{"compound": "Zn2BeO3", "space_group": "Imm2", "system": "at 600 K", "method": "r2SCAN", "3rd-order/2nd-order force ratio in percent for thermal displacements with classical statistics": 25, "four-phonon scattering as a percentage of all scattering of heat-carrying phonons": 12, "wave-like tunneling share of κ_L in percent": 4}
{"compound": "LaScGe2O7", "space_group": "C2", "system": "temp. 300 K", "method": "r2SCAN", "3rd-order/2nd-order force ratio in percent for thermal displacements with classical statistics": 15, "four-phonon scattering as a percentage of all scattering of heat-carrying phonons": 13, "wave-like tunneling share of κ_L in percent": 9}
{"compound": "Ta2Pd3S8", "space_group": "Pbam", "system": "temp. 600 K", "method": "r2SCAN", "3rd-order/2nd-order force ratio in percent for thermal displacements with classical statistics": 22, "four-phonon scattering as a percentage of all scattering of heat-carrying phonons": 10, "wave-like tunneling share of κ_L in percent": 2}
{"compound": "BaSnV2O8", "space_group": "P-3", "system": "temp. 300 K", "method": "r2SCAN", "3rd-order/2nd-order force ratio in percent for thermal displacements with classical statistics": 15, "wave-like tunneling share of κ_L in percent": 33}